With DFT (r2SCAN), we obtain for AlCu2LaSn in P4/nmm a cell volume of 199.9 Å³ and a number of atoms in the cell of 10.
Calculations on AsHfSi in P4/nmm with DFT (r2SCAN) yield a unit cell volume of 106.0 Å³ and a number of atoms in the cell of 6.
With DFT (PBE), we obtain for marcasite FeS2 in Pnnm a unit-cell volume (Z = 2) of 81.75 Å³ and a volume per atom of 13.62 Å³.
Calculations on B2NP in R3m with DFT (PBEsol) yield a unit cell volume (hexagonal axes) of 207.9 Å³ and a number of formula units Z of 6.
Calculations on rhombohedral CNi3 with hybrid DFT (HSE06) yield a unit cell volume (hexagonal axes) of 228.8 Å³, a number of atoms in the cell of 24 and a volume per atom of 9.532 Å³.
Calculations on ordered In0.8Al0.2As0.8Sb0.2 in I-4 with PET-OMAD-S (machine-learned potential) yield a volume of the unit cell of 562.9 Å³ and a number of atoms in the cell of 20.
With DFT (LDA), we obtain for Ga2MgSc in P4/mmm a cell volume of 68.07 Å³, a number of formula units Z of 1 and a volume per atom of 17.02 Å³.
With DFT (r2SCAN), we obtain for AuCNbTa in R-3m a unit cell volume (hexagonal axes) of 358.3 Å³ and a number of formula units Z of 6.
Calculations on AsBiCs3Na2Rb in P3m1 with WC yield a unit-cell volume (Z = 1) of 325.0 Å³ and a volume per atom of 40.62 Å³.
Calculations on Ca2CdSb2 in Cmc2_1 with DFT (r2SCAN) yield a cell volume (Z = 4) of 599.8 Å³ and a volume per atom of 29.99 Å³.
With DFT (r2SCAN), we obtain for LiNbTeO5 in P21 a unit cell volume of 219.4 Å³ and a number of formula units Z of 2.
With DFT (PBE), we obtain for L12 Pd3Ti a unit cell volume (Z = 1) of 60.45 Å³.
Calculations on F6Li2PbYb in Fm-3m with hybrid DFT (HSE06) yield a conventional cell volume of 449.6 Å³ and a number of formula units Z of 4.
With DFT (PBE), we obtain for CaAgCoAs2 in I-4m2 a unit cell volume (10 atoms) of 191.3 Å³ and a volume per atom of 19.13 Å³.
With r2SCAN+SOC, we obtain for CNV2 in P3m1 a volume of the unit cell of 105.2 Å³ and a number of formula units Z of 3.
Calculations on Au5Hf in P-62m with HISS yield a volume of the unit cell of 106.7 Å³, a number of formula units Z of 1 and a volume per atom of 17.78 Å³.
With PBE+U, we obtain for Cr3Li3NiO8 in R-3m a volume of the unit cell (hexagonal axes, 45 atoms) of 431.6 Å³ and a volume per atom of 9.590 Å³.
With HSE12s, we obtain for ordered W0.25Mo0.75P1.5As0.5 in Cm a conventional cell volume of 357.4 Å³ and a number of atoms in the cell of 24.
Calculations on Ba2GaNbO6 in Fm-3m with DFT (r2SCAN) yield a conventional cell volume of 525.2 Å³ and a number of formula units Z of 4.
With PET-OMat-S (machine-learned potential), we obtain for Ga3AlN3Sb in Cm a cell volume (16 atoms) of 240.5 Å³ and a volume per atom of 15.03 Å³.
Calculations on PdSSn in P2_13 with r2SCAN+rVV10 yield a unit cell volume (12 atoms) of 232.1 Å³.
Calculations on Mn2AgAl3 in P4/mmm with DFT (r2SCAN) yield a unit cell volume (6 atoms) of 87.60 Å³.
Calculations on AlP in R-3m with DFT (PBEsol) yield a unit cell volume (hexagonal axes) of 89.77 Å³, a number of atoms in the cell of 6 and a volume per atom of 14.96 Å³.
Calculations on CaCu2Mg2 in C2/m with SevenNet-l3i5 (machine-learned potential) yield a conventional cell volume of 216.7 Å³, a number of formula units Z of 2 and a volume per atom of 21.67 Å³.